First-principles data

## ZnP3 (Pmmn), at 600 K
DFT (r2SCAN) results
remark: metallic, and in good metals electrons carry most of the heat; the lattice part leaves out scattering by electrons, so may be too high
phonon thermal conductivity in the a direction inside one 100 nm grain: 4.4 W/m·K
intragranular κ_lat along the b axis (grain size 100 nm): 4.0 W/m·K
κL along c in a single 100 nm grain: 3.2 W/m·K

## In2AlS4 (Fd-3m)
DFT (r2SCAN) results
E_f: -0.8 eV per atom

## tetragonal Ag₄Ba₂In₃Sn (P-4m2, no. 115)
DFT (r2SCAN) results
400–700 nm absorption cross section per volume of a sphere in water in the small-particle limit: 30 μm²/μm³
700–1350 nm absorption cross section per volume of a sphere in water in the small-particle limit: 4.8 μm²/μm³

## orthorhombic AlAu₃Ga (Pmmn, no. 59)
DFT (r2SCAN) results
interband ε2 at 0.5 eV: 66
interband ε2 at 0.75 eV: 48
interband ε2 at 1 eV: 38
interband ε2 at 1.25 eV: 34
interband ε2 at 1.5 eV: 33
interband ε2 at 2 eV: 24

## triclinic C₁₂H₉Br₂NO₂S (P-1, no. 2)
r2SCAN+rVV10 results
B/G ratio: 1.97
longitudinal acoustic velocity: 2.99 km s⁻¹
speed of sound (transverse waves): 1.65 km s⁻¹
vm: 1.83 km s⁻¹
Debye characteristic temperature: 241 K
κL,min: 0.68 W/m·K

## BaSrZnTe3 (Pnma)
r2SCAN+rVV10 results
electric field gradient Vzz at Ba: -2.08 ×10²¹ V/m²
Ba quadrupolar asymmetry parameter ηQ: 0.58
magnitude of the Ba quadrupole coupling constant: 11.9 MHz
highest Ba NQR frequency: 6.25 MHz
electric field gradient Vzz at Sr: 2.60 ×10²¹ V/m²
Sr quadrupolar asymmetry parameter ηQ: 0.47

## monoclinic BrCl₄LiSn₂ (C2/m, no. 12), Vac_Br, under the most favorable growth conditions for the defect
r2SCAN+rVV10 with HSE06 band edges results
remark: By its imaginary polar vibration the perfect crystal would distort at 0 K, and these numbers are for the undistorted form
defect formation enthalpy with the Fermi energy at midgap: 0.37 eV

## orthorhombic Cs₂LiNbTe₄ (Fddd, no. 70), (0 0 1) surface plane
r2SCAN+rVV10 results
surface energy per unit area: 0.1 J m-2